Computed values

Formula; Space group; Method; Result
monoclinic Ba₂CaIn₂P₄; C2/m; r²SCAN+rVV10; "m*_DOS (electrons) 0.51 m0; conduction band effective density of states Nc at 300 K 9.2e+18 cm⁻³; splitting between the lowest and second-lowest conduction bands 0.49 eV; hole effective mass 0.85 m0; hole density-of-states effective mass 2.6 m0; Nv at 300 K 1e+20 cm⁻³"
Mg2Ti4O9; P-3c1; r²SCAN+U; "m*_DOS (electrons) 10 m0; conduction band effective density of states Nc at 300 K 8.2e+20 cm⁻³; energy of the next same-spin conduction band above the lowest conduction band 0.00 eV; E_CBM(opposite spin) − E_CBM 0.29 eV; hole effective mass 5.5 m0; hole density-of-states effective mass 4.7 m0"
cubic Tl₆VBr₈; Fm-3m; r²SCAN+U+rVV10; "m*_DOS (electrons) 0.31 m0; conduction band effective density of states Nc at 300 K 4.3e+18 cm⁻³; energy of the next same-spin conduction band above the lowest conduction band 0.37 eV; hole effective mass 1.2 m0; hole density-of-states effective mass 1.4 m0; Nv at 300 K 4.2e+19 cm⁻³"
trigonal AgNbMoO₆; P-31c; r2SCAN; "m*_DOS (electrons) 3.0 m0; conduction band effective density of states Nc at 300 K 1.3e+20 cm⁻³; splitting between the lowest and second-lowest conduction bands 0.01 eV; hole effective mass 1.1 m0; hole density-of-states effective mass 2.6 m0; Nv at 300 K 1e+20 cm⁻³"
CaYInBr6; P-31c; r²SCAN+rVV10; "m*_DOS (electrons) 2.7 m0; conduction band effective density of states Nc at 300 K 1.1e+20 cm⁻³; splitting between the lowest and second-lowest conduction bands 0.00 eV; hole effective mass 0.80 m0; hole density-of-states effective mass 0.76 m0; Nv at 300 K 1.7e+19 cm⁻³"
RbLiUCl5; C2/c; r²SCAN+U; "m*_DOS (electrons) 8.4 m0; conduction band effective density of states Nc at 300 K 6.1e+20 cm⁻³; energy of the next same-spin conduction band above the lowest conduction band 0.00 eV; E_CBM(opposite spin) − E_CBM 0.48 eV; hole effective mass 24 m0; hole density-of-states effective mass 11 m0"
monoclinic Gd₂Ag₂TeSe₃; Cm; r²SCAN+rVV10; "m*_DOS (electrons) 0.44 m0; conduction band effective density of states Nc at 300 K 7.2e+18 cm⁻³; energy of the next same-spin conduction band above the lowest conduction band 0.32 eV; hole effective mass 0.51 m0; hole density-of-states effective mass 0.49 m0; Nv at 300 K 8.6e+18 cm⁻³"
KFeAs; P4/nmm; r²SCAN+rVV10; "m*_DOS (electrons) 1.3 m0; conduction band effective density of states Nc at 300 K 3.6e+19 cm⁻³; energy of the next same-spin conduction band above the lowest conduction band 0.14 eV; hole effective mass 1.6 m0; hole density-of-states effective mass 3.7 m0; Nv at 300 K 1.8e+20 cm⁻³"
monoclinic Sr₂VN₃; C2/c; r2SCAN; "m*_DOS (electrons) 1.3 m0; conduction band effective density of states Nc at 300 K 3.6e+19 cm⁻³; splitting between the lowest and second-lowest conduction bands 0.06 eV; hole effective mass 1.5 m0; hole density-of-states effective mass 2.7 m0; Nv at 300 K 1.1e+20 cm⁻³"
rhombohedral NaSn₃SbTe₅; R3m; r²SCAN+rVV10; "m*_DOS (electrons) 0.25 m0; conduction band effective density of states Nc at 300 K 3.1e+18 cm⁻³; splitting between the lowest and second-lowest conduction bands 0.27 eV; hole effective mass 0.38 m0; hole density-of-states effective mass 0.43 m0; Nv at 300 K 7.1e+18 cm⁻³"
trigonal CsY(SO₄)₂; P-3; r2SCAN; "m*_DOS (electrons) 1.7 m0; conduction band effective density of states Nc at 300 K 5.6e+19 cm⁻³; splitting between the lowest and second-lowest conduction bands 0.12 eV; hole effective mass 11 m0; hole density-of-states effective mass 19 m0; Nv at 300 K 2.1e+21 cm⁻³"
monoclinic barium ditelluride (BaTe₂); C2/c; r²SCAN+rVV10; "m*_DOS (electrons) 0.41 m0; conduction band effective density of states Nc at 300 K 6.6e+18 cm⁻³; splitting between the lowest and second-lowest conduction bands 0.23 eV; hole effective mass 1.2 m0; hole density-of-states effective mass 3.6 m0; Nv at 300 K 1.7e+20 cm⁻³"